Calculated properties

[DFT-r2SCAN] ZrNi3Ga2 (space group P6_3/mmc) (remark: the magnetic order is undecided): largest site-resolved magnetic moment = 0.24 μB, net magnetization = 0.00 T, magnitude of the spin polarisation of the Fermi-level density of states = 0.00 %, lowest energy among non-FM spin configurations, referenced to FM = -2 meV per magnetic atom
[r2SCAN+U+rVV10] CuFe(CO3)2 (space group P2_1): largest site-resolved magnetic moment = 3.46 μB, net magnetization = 0.00 T, lowest energy among non-FM spin configurations, referenced to FM = -7 meV per magnetic atom
[r2SCAN+rVV10] CrWTe4 (space group P-6m2): largest site-resolved magnetic moment = 2.85 μB, net magnetization = 0.00 T, magnitude of the spin polarisation of the Fermi-level density of states = 0.00 %, lowest energy among non-FM spin configurations, referenced to FM = -149.4 meV per magnetic atom
[DFT-r2SCAN] 6H-perovskite Ba3CaRu2O9: largest site-resolved magnetic moment = 1.41 μB, net magnetization = 0.00 T
[DFT-r2SCAN] Fe6Al2C (space group Fm-3m): largest site-resolved magnetic moment = 2.39 μB, net magnetization = 0.00 T, magnitude of the spin polarisation of the Fermi-level density of states = 0.00 %, lowest energy among non-FM spin configurations, referenced to FM = -5 meV per magnetic atom
[DFT-r2SCAN] Sr12GeAs3N4 (space group P2_1/m): largest site-resolved magnetic moment = 0.20 μB, net magnetization = 0.00 T, magnitude of the spin polarisation of the Fermi-level density of states = 0.00 %, lowest energy among non-FM spin configurations, referenced to FM = -8 meV per magnetic atom
[r2SCAN+U] Cu11Mn13O32 (space group C2/m): largest site-resolved magnetic moment = 3.42 μB, net magnetization = 0.77 T, magnitude of the spin polarisation of the Fermi-level density of states = 100 %, lowest energy among non-FM spin configurations, referenced to FM = -20 meV per magnetic atom
[r2SCAN+rVV10] Ru2SiO7 (space group P222_1): largest site-resolved magnetic moment = 1.15 μB, net magnetization = 0.00 T, magnitude of the spin polarisation of the Fermi-level density of states = 0.00 %
[DFT-r2SCAN] MnRuAs4 (space group P2/m): largest site-resolved magnetic moment = 3.01 μB, net magnetization = 0.00 T, magnitude of the spin polarisation of the Fermi-level density of states = 0.00 %, lowest energy among non-FM spin configurations, referenced to FM = -58 meV per magnetic atom
[r2SCAN+rVV10] Fe4SnSe3S2 (space group P1): largest site-resolved magnetic moment = 3.02 μB, net magnetization = 0.00 T
[DFT-r2SCAN] LaMnCoSn2 (space group P4/nmm): largest site-resolved magnetic moment = 4.16 μB, net magnetization = 0.00 T, magnitude of the spin polarisation of the Fermi-level density of states = 0.00 %, lowest energy among non-FM spin configurations, referenced to FM = -89 meV per magnetic atom
[r2SCAN+U] Fe3CrV4O16 (space group C2): largest site-resolved magnetic moment = 3.94 μB, net magnetization = 0.00 T, lowest energy among non-FM spin configurations, referenced to FM = -14 meV per magnetic atom
[DFT-r2SCAN] Ho5Ir2O12 (space group C2/m) (remark: 4f moments left out; the magnetic order is undecided): largest site-resolved magnetic moment = 0.65 μB, net magnetization = 0.14 T, magnitude of the spin polarisation of the Fermi-level density of states = 100 %, lowest energy among non-FM spin configurations, referenced to FM = 0.0 meV per magnetic atom
[r2SCAN+U+rVV10] V2OCl4 (space group P2_1/m): largest site-resolved magnetic moment = 1.61 μB, net magnetization = 0.00 T, lowest energy among non-FM spin configurations, referenced to FM = -9 meV per magnetic atom
[DFT-r2SCAN] Ni7Ir (space group Fm-3m): largest site-resolved magnetic moment = 0.94 μB, net magnetization = 0.794 T, magnitude of the spin polarisation of the Fermi-level density of states = 72 %, lowest energy among non-FM spin configurations, referenced to FM = 47 meV per magnetic atom
[r2SCAN+U] Lu2NiFeO6 (space group P2_1/c) (remark: the magnetic order is undecided): largest site-resolved magnetic moment = 3.72 μB, net magnetization = 0.66 T, magnitude of the spin polarisation of the Fermi-level density of states = 100 %, lowest energy among non-FM spin configurations, referenced to FM = 3.6 meV per magnetic atom